- CaNbO$_3$ (Pnma, orthorhombic): r²SCAN Pugh ratio (K/G) 2.19, longitudinal wave speed c$_L$ 7.66 km s⁻¹, transverse sound velocity 4.08 km s⁻¹, Debye velocity 4.56 km s⁻¹, T$_D$ 589 K, amorphous limit of the lattice thermal conductivity 1.7 W m⁻¹ K⁻¹
- RbKGa$_3$ (I4/mmm, tetragonal): r²SCAN absolute value of eQV_zz/h at the potassium nucleus 1.89 MHz, highest nuclear quadrupole resonance frequency of potassium 0.947 MHz
- Mg0.938Cr0.062S (Fm-3m), random alloy: r²SCAN E$_f$ -1.6 eV atom⁻¹
- amorphous Zr66Ti34 oxide: r²SCAN+rVV10 (remark: a learned potential made the glass) harmonic phonon specific heat at 100 K 0.190 J/g·K, harmonic phonon specific heat at 150 K 0.306 J/g·K, harmonic phonon specific heat at 200 K 0.398 J/g·K, harmonic phonon specific heat at 250 K 0.465 J/g·K, harmonic phonon specific heat at 300 K 0.515 J/g·K, harmonic phonon specific heat at 400 K 0.577 J/g·K
- CuV$_3$O$_8$ (Cm, monoclinic): PBEsol+U (remark: signs depend on the cell's orientation) piezoelectric stress constant (e$_{31}$) -1.01 C/m2, piezoelectric stress constant (e$_{32}$) -0.25 C/m2, piezoelectric stress constant (e$_{33}$) -0.06 C/m2, piezoelectric stress constant (e$_{35}$) -0.08 C/m2
- ordered Cs$_{0.75}$Na$_{0.25}$Pb (Cmcm, orthorhombic), (010) surface, Cs-terminated, with 2 Pb beneath: r²SCAN surface energy per unit area 0.2 J m-2
- amorphous Si-Sr-La-O-N (cation ratio Si:Sr:La = 71:19:10, N/(N+O) = 0.63): r²SCAN+rVV10 (remark: a learned potential made the glass; this method failed its lab check; its conductivities tend to be low) κ$_{AF}$ at 100 K 0.354 W m⁻¹ K⁻¹, κ$_{AF}$ at 150 K 0.522 W m⁻¹ K⁻¹, κ$_{AF}$ at 200 K 0.647 W m⁻¹ K⁻¹, κ$_{AF}$ at 250 K 0.739 W m⁻¹ K⁻¹, κ$_{AF}$ at 400 K 0.901 W m⁻¹ K⁻¹, κ$_{AF}$ at 500 K 0.958 W m⁻¹ K⁻¹
- C$_{13}$H$_{15}$F$_5$OZn (P-1, triclinic): r²SCAN+rVV10 absolute value of eQV_zz/h at the oxygen nucleus 8.54 MHz, highest nuclear quadrupole resonance frequency of oxygen 2.39 MHz
- ScZr$_3$Ni$_2$ (Pmc2$_1$, orthorhombic): r²SCAN Sc 3d electron count per atom (filled states) 1.8, DOS-weighted average of E − E$_F$ over occupied Sc 3d states -1.69 eV, Zr 4d electron count per atom (filled states) 3.2, DOS-weighted average of E − E$_F$ over occupied Zr 4d states -1.87 eV, Ni 3d electron count per atom (filled states) 8.8, DOS-weighted average of E − E$_F$ over occupied Ni 3d states -2.49 eV
- LaAu$_3$Ga$_2$ (C2/m, monoclinic): r²SCAN Ga 4s electron count per atom (filled states) 1.3, DOS-weighted average of E − E$_F$ over occupied Ga 4s states -6.77 eV, Ga 4p electron count per atom (filled states) 2.4, DOS-weighted average of E − E$_F$ over occupied Ga 4p states -3.18 eV
- amorphous La2O3, Si on La's site, mean over sites: HSE06 (remark: this method failed its lab check; a learned potential made the glass) (-/+) charge transition level above the VBM 4.08 eV, (-/+) charge transition level below the CBM 0.70 eV
- Rb2Pu2HfSe6 (C2/m): r²SCAN+rVV10 shifted to the HSE06 gap n(589 nm) nearly ⊥ ab 2.18, refractive index at 589 nm for light polarized at 4° to a 2.61, refractive index n along [010] at λ = 589 nm 2.68